First-principles data

Calculations on CaMgBiH in P4/nmm with r²SCAN yield a lowest zone-centre optic mode frequency (negative when imaginary) of 67.07 cm⁻¹.
Calculations on Ca4AsSbO in I4mm with r²SCAN yield a lowest zone-centre optic mode frequency (negative when imaginary) of 90.80 cm⁻¹, a mean κ_lat (T = 300 K) of 3.567 W m⁻¹ K⁻¹, a phonon thermal conductivity perpendicular to the c-axis at 300 K of 3.985 W m⁻¹ K⁻¹, a lattice contribution to the c-axis thermal conductivity at 300 K of 2.732 W m⁻¹ K⁻¹ and an average κ_L at 300 K (isotopically pure) of 3.598 W m⁻¹ K⁻¹.